Computed values

According to PBEsol+DMFT, the (111) surface of Ni6BSn2 (Fm-3m) (17.4 Å film) has an electronic heat capacity coefficient γ of 19.116 mJ/(mol K²).
At the DFT-r2SCAN level, SrAuZn2Ge (I4mm) shows an energy above hull of 0.0 meV/atom, a cohesive energy of 2.94 eV/atom, a states at Fermi level of 0.29 per eV per atom, an unenhanced Sommerfeld coefficient of 3.40 mJ/(mol K²), a density of 7.91 g/cm³ and a formation energy with spin-orbit coupling of -0.540 eV/atom.